formula & space group & case & functional & remark & result \\
\hline
melt-quenched amorphous Sn20.1Zn9.4W5.2O65.3 & - & - & r2SCAN+rVV10 & a learned potential made the glass & constant-volume specific heat (harmonic approximation, 100 K) 0.166 J/g·K; constant-volume specific heat (harmonic approximation, 150 K) 0.241 J/g·K; constant-volume specific heat (harmonic approximation, 200 K) 0.300 J/g·K; constant-volume specific heat (harmonic approximation, 250 K) 0.344 J/g·K; constant-volume specific heat (harmonic approximation, 300 K) 0.376 J/g·K; constant-volume specific heat (harmonic approximation, 400 K) 0.419 J/g·K \\
3R-CuO2Rh & - & Cu-on-Rh antisite (CuRh) & r2SCAN with HSE06 band edges & - & unpaired electron count at charge 0 2; unpaired electron count at charge -1 1; unpaired electron count at charge -2 0.00 \\
Cr2NiO6Zr & R3 & - & r2SCAN+U & the magnetic order is undecided & net spin moment 0.2 Bohr magnetons per atom \\
HfLa2O5 & Pnma & 600 K & r2SCAN & - & κ_L 2.9 W m-1 K-1; κ_lat without phonon-isotope scattering 2.9 W m-1 K-1; lattice thermal conductivity of a polycrystal with 100 nm grains 2.2 W m-1 K-1; thermal diffusivity of the lattice 1.2 mm²/s; C_V 2.39 MJ/(m³ K); heat-capacity-weighted mean anharmonic linewidth relative to frequency (%) 5.2 \\
GaTl2Zr & Fmmm & - & HSE12s & - & cell volume per atom 22 Å^3/atom \\
CdHgTe2 & P-4m2 & - & HSE06 & - & computed minimum direct energy gap 0.72 eV \\
BiCHf3 & Cmcm & - & r2SCAN & - & unscreened free-carrier plasma energy ħω_p 3.24 eV; smallest principal value of unscreened ħω_p 2.68 eV; lowest volume plasmon energy E_p 18.31 eV; percentage of solar radiation absorbed by an opaque slab 48 %; daylight transmission at 10 nm thickness 33 %; spectral width of the hyperbolic regime 0.00 eV \\
MgRu3Y4 & P4/mmm & - & r2SCAN & - & spectral width of the hyperbolic regime 0.00 eV; mean ε2 over 800–2500 nm (interband only, no Drude term) 32 \\
CrSbTe3 & Pnma & - & r2SCAN+rVV10 & - & modulus of the Cr atomic spin moment with SO coupling 3.17 μB \\
AgGa2Mg6 & P-62m & - & HSE06 & - & computed bandgap 0.0 eV \\
Co2Ni3Pd2 & Cm & - & MACE-MPA-0 (machine-learned potential) & - & heat of formation 0.1 eV per atom \\
AgGaZr2 & Fm-3m & - & r2SCAN & - & Zr 4d projected DOS at the Fermi level (states/eV per Zr atom) 0.41; Ag 4d projected DOS at the Fermi level (states/eV per Ag atom) 0.028; Ga 4s projected DOS at the Fermi level (states/eV per Ga atom) 0.002; Ga 4p projected DOS at the Fermi level (states/eV per Ga atom) 0.053 \\
N3WY & Pmc2_1 & - & r2SCAN & - & stiffness matrix element C11 343 GPa; stiffness matrix element C12 181 GPa; stiffness matrix element C13 130 GPa; stiffness matrix element C22 270 GPa; stiffness matrix element C23 71.1 GPa; stiffness matrix element C33 202 GPa \\
melt-quenched amorphous Hf20.1Al15.8O64 & - & - & r2SCAN with HSE06's shift & a learned potential made the glass & computed Tauc-plot optical bandgap 5.683 eV; refractive index n at λ = 633 nm 1.956 \\
BPt6Zr2 & Fm-3m & - & SevenNet-l3i5 (machine-learned potential) & without LO-TO splitting & ω_max(Γ) 323 cm⁻¹ \\
Ge2S2Te & Cc & 300 K & r2SCAN+rVV10 & - & lattice thermal conductivity κ_L in the a direction 0.75 W m-1 K-1; LTC along the b-axis 0.75 W m-1 K-1; κ_L,c 0.73 W m-1 K-1 \\
AgF8LiTl2 & P-1 & - & r2SCAN & - & heat of formation -2.0 eV per atom \\
Hf3MnSn2Zr3 & P-62m & - & HSE06 & - & heat of formation -0.2 eV per atom \\
IrMgNiSc & F-43m & - & PBEsol & - & Debye temperature from elastic wave velocities 318.8 K \\
K3O3Ru & Cmcm & - & r2SCAN & - & effective mass of electrons 26.00 m_0 \\
Bi4Pt3Rh & P2/m & - & r2SCAN & - & spectral width of the hyperbolic regime 0.00 eV; mean ε2 over 800–2500 nm (interband only, no Drude term) 45 \\
Se5Sn4 & I4/m & - & PBEsol+D3(BJ) & - & computed bandgap 0.0 eV \\
HfPtZn2 & Cmcm & (001) surface & RPBE & on (001), C next to Hf, H to Hf and Pt & RPBE activation energy for CH4 dissociation from the gas phase 0.967 eV; transition-state energy E_TS for dissociative adsorption of CH4 with the RPBE functional 0.97 eV; RPBE energy of CH4 fragments coadsorbed on neighboring sites 0.39 eV \\
Nb3O7 & I4/mmm & along: 0 0 1 & r2SCAN & - & ideal tensile strength along the c axis 29.6 GPa; ε at σ_max in tension 24 % \\